{"formula": "La₃Si₂O₈Cl", "sg": "No. 15", "case": "calculated at 600 K", "xc": "r2SCAN", "frequency ω at which the normalized cumulative κ_L reaches 50% [cm⁻¹]": 66, "frequency ω at which the normalized cumulative κ_L reaches 90% [cm⁻¹]": 544}
{"formula": "CdSiP2", "sg": "I-42d", "experiment": "refractive index 3.379 (at 632.8 nm, along c, 300 K)", "xc": "r²SCAN+D3(BJ)-ATM", "mean high-frequency relative permittivity": 9.585, "mean long-wavelength refractive index": 3.096}